DFT results

1. SrBa in P63/mmc, no. 194: r²SCAN energy above hull 0.0 meV/atom, cohesive energy 1.94 eV/atom, states at Fermi level 0.79 per eV per atom, unenhanced Sommerfeld coefficient 3.70 mJ/(mol K²), density 3.01 g/cm³
2. NiPd2Co5 in R3m, no. 160: PBEsol+DMFT electronic heat capacity coefficient γ 145.04 mJ/(mol K²)
3. Al2CaS4 in I422, no. 97: r²SCAN lowest optical phonon at the zone centre (negative if imaginary) 74.53 cm⁻¹, mean linear thermal expansion coefficient at 300 K 16.27 10⁻⁶/K, thermal expansion coefficient across the c axis at 300 K 20.68 10⁻⁶/K, thermal expansion coefficient along the c axis at 300 K 7.467 10⁻⁶/K, mean Grüneisen parameter at 300 K 1.255, heat capacity at constant pressure at 300 K 153.09 J/(mol K)
4. ZrNiSb in P63mc: PBEsol+DMFT electronic heat capacity coefficient γ 3.627 mJ/(mol K²)
5. Ag3In (In → Sb substitution at 1 of 5 In sites): r²SCAN volume change on forming from the elements -6.16 %, heat of formation -0.0174 eV/atom, energy above competing phases 0.035 eV/atom
6. Na2LuMoO8P in Ibca, no. 73: r²SCAN isochoric heat capacity (50 K) 60 J/(mol K), isochoric heat capacity (100 K) 124 J/(mol K), isochoric heat capacity (200 K) 198 J/(mol K), isochoric heat capacity (298 K) 238 J/(mol K), isochoric heat capacity (600 K) 291 J/(mol K), isochoric heat capacity (1000 K) 311 J/(mol K)
7. Zn7Pd4Ba3 in C2/m, no. 12: r²SCAN energy above hull 46 meV/atom, cohesive energy 2.79 eV/atom, states at Fermi level 0.42 per eV per atom, unenhanced Sommerfeld coefficient 13.7 mJ/(mol K²), density 6.98 g/cm³
8. Ni3Al (Al → Sb substitution at 2 of 5 Al sites): r²SCAN volume change on forming from the elements -13.7 %, heat of formation -0.296 eV/atom, energy above competing phases 0.0094 eV/atom